Simulation summary

| Crystal | Symmetry | Theory | Result |
|---|---|---|---|
| tetragonal FePd$_3$Cu$_2$ | #123 | r²SCAN | interband ε2 (3 eV) 11; interband ε2 (5 eV) 5.3 |
| La4Al3O10 | I4/mmm | r²SCAN | interband ε2 (3 eV) 0.89; interband ε2 (5 eV) 0.57 |
| orthorhombic Ca$_3$ZnAl$_4$ | #59 | r²SCAN | interband ε2 (3 eV) 15; interband ε2 (5 eV) 4.7 |
| orthorhombic Cu$_2$Zn$_3$Al | #70 | r²SCAN | interband ε2 (0.5 eV) 56; interband ε2 (0.75 eV) 35; interband ε2 (1 eV) 29; interband ε2 (1.25 eV) 38; interband ε2 (1.5 eV) 32; interband ε2 (2 eV) 24 |
| hexagonal LaIr$_3$B$_2$ | #191 | r²SCAN | interband ε2 (3 eV) 15; interband ε2 (5 eV) 9.1 |
| ullmannite-type NiSbSe | - | r²SCAN | interband ε2 (3 eV) 22; interband ε2 (5 eV) 9.0 |
| orthorhombic Ta$_2$Ru$_3$Rh$_3$ | #47 | r²SCAN | interband ε2 (3 eV) 31; interband ε2 (5 eV) 13 |
| orthorhombic Sc$_6$Rh$_5$Pd | #71 | r²SCAN | interband ε2 (0.5 eV) 74; interband ε2 (0.75 eV) 37; interband ε2 (1 eV) 25; interband ε2 (1.25 eV) 20; interband ε2 (1.5 eV) 15; interband ε2 (2 eV) 10 |
| Nb6MnAl2 | P-62m | r²SCAN | interband ε2 (3 eV) 19; interband ε2 (5 eV) 12 |
| BaLa5Ag6 | Cmmm | r²SCAN | interband ε2 (3 eV) 7.0; interband ε2 (5 eV) 6.6 |
| orthorhombic LaIr$_2$Ga$_5$ | #71 | r²SCAN | interband ε2 (3 eV) 12; interband ε2 (5 eV) 8.5 |
| tetragonal Ca$_2$MgZn$_3$Si$_4$ | #115 | r²SCAN | interband ε2 (0.5 eV) 23; interband ε2 (0.75 eV) 12; interband ε2 (1 eV) 9.6; interband ε2 (1.25 eV) 8.9; interband ε2 (1.5 eV) 8.8; interband ε2 (2 eV) 17 |
| rhombohedral LaScS$_2$ | #166 | r²SCAN | interband ε2 (0.5 eV) 63; interband ε2 (0.75 eV) 15; interband ε2 (1 eV) 5.1; interband ε2 (1.25 eV) 2.9; interband ε2 (1.5 eV) 2.1; interband ε2 (2 eV) 1.9 |
| YPdZn2 | Cmcm | r²SCAN | interband ε2 (3 eV) 10; interband ε2 (5 eV) 5.3 |
| tetragonal Zn$_5$Ga | #123 | r²SCAN | interband ε2 (3 eV) 9.2; interband ε2 (5 eV) 1.5 |
| monoclinic Zn$_7$Ga$_5$ | #12 | r²SCAN | interband ε2 (0.5 eV) 215; interband ε2 (0.75 eV) 102; interband ε2 (1 eV) 79; interband ε2 (1.25 eV) 57; interband ε2 (1.5 eV) 41; interband ε2 (2 eV) 32 |
| monoclinic TaTeS | #11 | r2SCAN+rVV10 | interband ε2 (0.5 eV) 25; interband ε2 (0.75 eV) 21; interband ε2 (1 eV) 19; interband ε2 (1.25 eV) 16; interband ε2 (1.5 eV) 12; interband ε2 (2 eV) 7.0 |
| monoclinic Nb$_2$Pd$_4$Pt | #12 | r²SCAN | interband ε2 (0.5 eV) 53; interband ε2 (0.75 eV) 38; interband ε2 (1 eV) 30; interband ε2 (1.25 eV) 32; interband ε2 (1.5 eV) 29; interband ε2 (2 eV) 27 |
| tetragonal Ni$_6$SbTe$_2$ | #107 | r²SCAN | interband ε2 (0.5 eV) 83; interband ε2 (0.75 eV) 62; interband ε2 (1 eV) 34; interband ε2 (1.25 eV) 30; interband ε2 (1.5 eV) 21; interband ε2 (2 eV) 12 |
| TaNb6Rh | Amm2 | r²SCAN | interband ε2 (0.5 eV) 82; interband ε2 (0.75 eV) 54; interband ε2 (1 eV) 49; interband ε2 (1.25 eV) 45; interband ε2 (1.5 eV) 37; interband ε2 (2 eV) 29 |
| Ta4WMo5 | P4/mmm | r²SCAN | interband ε2 (0.5 eV) 45; interband ε2 (0.75 eV) 31; interband ε2 (1 eV) 28; interband ε2 (1.25 eV) 31; interband ε2 (1.5 eV) 26; interband ε2 (2 eV) 18 |
| Nb5Ru10AlB4 | P4/m | r²SCAN | interband ε2 (3 eV) 30; interband ε2 (5 eV) 15 |
| cubic CrNiRuGa | #216 | r²SCAN | interband ε2 (3 eV) 17; interband ε2 (5 eV) 9.2 |
| tetragonal CoIr | #141 | r²SCAN | interband ε2 (0.5 eV) 107; interband ε2 (0.75 eV) 68; interband ε2 (1 eV) 47; interband ε2 (1.25 eV) 41; interband ε2 (1.5 eV) 41; interband ε2 (2 eV) 36 |